Compound  Space group  Theory  Result
Hf2Se8TiZr  P2  HSE06+D3  unit cell volume 297.6 Å³; number of formula units Z 1
HfPd4Pt2Zr  P4/mmm  r2SCAN  unit cell volume (8 atoms) 127.8 Å³; volume per atom 15.97 Å³
MgO8PbPt6  Pm-3  MACE-MPA-0 (machine-learned potential)  unit cell volume (16 atoms) 198.1 Å³
BeCd3Te4  I-42m  r2SCAN+rVV10  unit cell volume (Z = 2) 500.0 Å³; volume per atom 31.25 Å³
Hf4PdPt  P4/mmm  LDA  unit cell volume 109.7 Å³; number of formula units Z 1
KNbO6Te  P312  r2SCAN  unit cell volume 143.2 Å³; number of atoms in the cell 9
TiSnS2  P3m1  r2SCAN+rVV10  unit cell volume (4 atoms) 82.48 Å³; volume per atom 20.62 Å³
C2H5N3S3  Cc  HSE06+D3  unit cell volume 641.1 Å³; number of formula units Z 4; volume per atom 12.33 Å³